First-principles data

Calculations on ZrTiMn4 in P-3m1, No. 164 with PBEsol yield a mean atomic volume of 13.0 A^3/atom.
Calculations on InSn2SbTe5 in Cmc2_1, No. 36 with r2SCAN+rVV10 yield an In–Te nearest-neighbor distance of 2.74 Å, a Sb–Te nearest-neighbor distance of 2.95 Å and a Sn–Te nearest-neighbor distance of 3.00 Å.
With r2SCAN+SOC, we obtain for free holes in CaAl2Te4 in P4/nbm, No. 125 a largest ratio of power factor to scattering time at 300 K of 11 ×10¹⁰ W/(m K² s), a largest ratio of power factor to scattering time at 600 K of 22 ×10¹⁰ W/(m K² s) and a largest ratio of power factor to scattering time at 900 K of 34 ×10¹⁰ W/(m K² s).
Calculations on a (0001)-oriented 1T-HfSe2 surface in P-3m1, No. 164 (terminated by Se over Hf, from the bulk band edges) with HSE06 yield an E_vac − E_CBM of 4.90 eV.
With r2SCAN, we obtain for a (001)-oriented Li3MgHf12N16 surface in C2/m, No. 12 a surface energy of 1.53 J/m².
With r2SCAN, we obtain for Rh2Ir3 in I4/mmm a spectral reflectance R(λ) at 450 nm of 77 %, a spectral reflectance R(λ) at 550 nm of 78 %, a spectral reflectance R(λ) at 633 nm of 77 % and a spectral reflectance R(λ) at 650 nm of 77 %.
With r2SCAN, we obtain for SrYCuS3 in P2_1/m, No. 11 (evaluated at temperature T = 300 K) a lattice thermal conductivity (κl) along [100] of 1.9 W m⁻¹ K⁻¹, a LTC along the b-axis of 3.2 W m⁻¹ K⁻¹ and a c-axis phonon thermal conductivity kph of 1.9 W m⁻¹ K⁻¹.
With r2SCAN, we obtain for BaGe2F6 in C2/c, No. 15 a formation energy per atom of -2.89 eV atom⁻¹.
Calculations on Cu3WSe4 in P-43m, No. 215 with r2SCAN yield a calculated band gap in the presence of spin-orbit coupling of 0.00 eV.
Calculations on Mn2SiO6 in Pnnm, No. 58 with r2SCAN+U yield an E_compound − E_competing phases of 66 meV atom⁻¹.
Calculations on MnAu in P4/mmm with r2SCAN+rVV10 yield a net spin moment of 0.00 μ_B/atom.
Calculations on Ga7AlO12 in P-1 with r2SCAN yield a me* of 0.29 m_0.
Calculations on Zr3V3N in Fd-3m with r2SCAN yield a mean Zr Bader volume of 16.1 Å^3, a mean V Bader volume of 17.4 Å^3 and a mean N Bader volume of 12.3 Å^3.
Calculations on V_O in Sr3WO6 in P2_1/c, No. 14 with HSE06 (remark: further charges may be stable; From another starting structure this defect rearranged the whole cell, so a lower form exists, its energies are upper limits, and its levels may be wrong) yield an E(+/2+) - E_VBM of 3.58 eV, an E_CBM - E(+/2+) of 0.94 eV and an E(0/+) - E_VBM of 4.09 eV.
With r2SCAN, we obtain for La4Ni2Ag in Cmcm, No. 63 an occupation n_5d per La atom of 2.3, a centre of gravity of the occupied La 5d states with respect to the Fermi energy of -1.74 eV, an occupation n_4f per La atom of 0.2, a centre of gravity of the occupied La 4f states with respect to the Fermi energy of -1.66 eV, an occupation n_3d per Ni atom of 8.8 and a centre of gravity of the occupied Ni 3d states with respect to the Fermi energy of -2.36 eV.
With mBEEF, we obtain for SrCaMgPAs in Cmc21 (+2.4% biaxial strain in the (100) plane) a mean atomic volume of 27.2 A^3/atom.
With PBEsol, we obtain for Ti4Co2AgIn4 in P2/m, No. 10 a mean atomic volume of 17.1 A^3/atom.
Calculations on TbAl2Ge2 in P-3m1, No. 164 with r2SCAN (remark: metallic, and in good metals electrons carry most of the heat) yield a κe (Wiedemann–Franz, 300 K) of 40 W m⁻¹ K⁻¹, a K/G of 1.95, a longitudinal sound velocity of 4.82 km s⁻¹, a speed of sound (transverse waves) of 2.66 km s⁻¹, an average acoustic velocity of 2.97 km s⁻¹, a Debye temperature of 322 K and a κph,min of 0.75 W m⁻¹ K⁻¹.
Calculations on Pd4Pt3Cu2 in C2/m, No. 12 with r2SCAN yield a spectral width of the hyperbolic regime of 0.00 eV and a mean ε2 over 800–2500 nm (interband only, no Drude term) of 59.
With r2SCAN+rVV10 with HSE06 band edges, we obtain for Cs vacancy in CsDyS4 in P4/nbm (remark: 4f levels left out) an acceptor ionization energy (-/0) of 0.08 eV and an E_CBM - E(-/0) of 1.91 eV.
With r2SCAN, we obtain for CaNb2O6 in P-31m an E above hull of 47 meV atom⁻¹, an atomization energy per atom of 6.64 eV atom⁻¹ and a calculated density of 4.48 g/cm3. Experimentally, CaNb2O6 (Pbcn) has a density of 4.76 g/cm³ (from XRD lattice parameters).
With r2SCAN on a learned potential's paths, we obtain for calcium diffusion via vacancies in double perovskite Ca3WO6 (ion charge: 2, path: the easiest) a diffusion energy barrier of 0.93 eV.
With r2SCAN+rVV10 shifted to the HSE06 gap, we obtain for Tl3La2YS6 in C2/m, No. 12 a calculated offset of the absorption onset above the band gap of 0.89 eV, a direct-transition absorption onset at α = 10 × 10⁴ cm⁻¹ of 3.85 eV, a coefficient of direct absorption for 589 nm light of 0.00 per μm and an ideal PCE at 0.5 μm absorber thickness (direct transitions only) of 1.9 %.
Calculations on EuFe4Al8 in I4/mmm, No. 139 with r2SCAN+U yield an average europium spin moment with its induced spin polarisation included of 7.17 μB and an average iron spin moment with its induced spin polarisation included of 2.01 μB.